Computed values

Task: estimate the Meep, on r2SCAN result for Mg<sub>4</sub>PdGa<sub>2</sub> (space group Cmmm, No. 65).
Answer: WGP extinction ratio at 365 nm 24.4 dB and WGP transmittance at 365 nm 69 %

Task: estimate the an index that was given by hand result for TaMoN (space group P4/nmm, No. 129) (gap: HSE06, wavelength: 365, period: 100, width: 30, height: 150) (remark: a lower bound, with an index that was given by hand).
Answer: WGP extinction ratio at 365 nm 67.6 dB

Q: What does Meep, on r2SCAN give for Ru<sub>2</sub>OsGa<sub>3</sub>Al<sub>3</sub> (space group P4/nmm, No. 129)?
A: The WGP extinction ratio at 365 nm is 64.3 dB and the WGP transmittance at 365 nm is 57 %.

Task: estimate the Meep, on r2SCAN result for TiMo<sub>3</sub>N<sub>4</sub> (space group Fmm2, No. 42).
Answer: WGP extinction ratio at 365 nm 65.0 dB and WGP transmittance at 365 nm 58 %